Crystal & Functional & Interface energy [J/m²] \\
\hline
NbPt2/O-terminated diamond (001) contact & r2SCAN & -2.61 \\
Pt2Te3/ZnO (000-1) contact & r2SCAN & 1.22 \\
GdSi/InAlP2 (110) contact & r2SCAN & -0.90 \\
PtTe/GaN (0001) contact & r2SCAN & 0.86 \\
TiNi2Ga/O-terminated diamond (110) contact & r2SCAN & -2.26 \\
Nb/Ga2AsSb (110) contact & r2SCAN & 0.35 \\
Nb3Sb/Si (001) contact & r2SCAN & 0.91 \\
YCu2/ZnS (001) contact & r2SCAN & -1.65 \\
Hf2Cu/diamond (111) contact & r2SCAN & 2.07 \\
ErS/GaN (10-10) contact & r2SCAN & 0.25 \\
TiPt8/6H-SiC (0001) contact & r2SCAN & 0.48 \\
Ti/AlGaSb2 (110) contact & r2SCAN & -0.20 \\
ErPt3/Ga2AsP (110) contact & r2SCAN & 0.49 \\
NbPt2/ZnTe (001) contact & r2SCAN & 1.32 \\
TiS on ZnO(10-10) & r2SCAN & -0.88 \\
Ta2Si/Si (001) contact, with Sn segregation & r2SCAN & 1.50 \\
Sc5Pb3/Si (001) contact & r2SCAN & 0.29 \\
C49-TiSi2/InP (001) contact & r2SCAN & 0.510 \\
Os on Ga2AsSb(001) & r2SCAN & 1.68 \\
Nb5Si3 on Si(001), with segregated Y & r2SCAN & 1.04 \\
TaB/CdTe (001) contact & r2SCAN & 2.12 \\
Rh on SiGe(110) & r2SCAN & -4.07 \\
YZn/3C-SiC (001) contact & r2SCAN & 1.43 \\
Er3Si5 on BeTe(001) & r2SCAN & -0.42 \\
Pt3Te4/Ge (111) contact & r2SCAN & -0.09 \\
WIr/AlN (000-1) contact & r2SCAN & 2.85 \\
ZrPd3/AlGaN2 (0001) contact & r2SCAN & 1.52 \\
ZrH/AlGaN2 (10-10) contact & r2SCAN & -1.85 \\
Ta2Co/Cd2SeTe (001) contact & r2SCAN & 0.71 \\
Mo/AlSb (001) contact & r2SCAN & 1.02 \\
LaTe on AlGaN2(10-10) & r2SCAN & 0.87 \\
Gd/SiGe (110) contact & r2SCAN & -2.74 \\